Task: estimate the PBEsol+U result for double perovskite WZnBa2O6.
Answer: volume of the conventional unit cell 530.5 Å³ and number of formula units Z 4

Task: estimate the r2SCAN result for BeSiN2 (Pca21).
Answer: volume of the conventional unit cell 266.6 Å³ and number of formula units Z 8

Task: estimate the r2SCAN result for LuZn3InO6 (lutetium zinc indium oxide) (R3m).
Answer: volume of the conventional unit cell (hexagonal axes) 428.7 Å³ and number of atoms in the cell 33

Q: What does PBEsol give for Ca2N2F (C2/c)?
A: The volume of the conventional unit cell is 290.2 Å³, the number of atoms in the cell is 20 and the volume per atom is 14.51 Å³.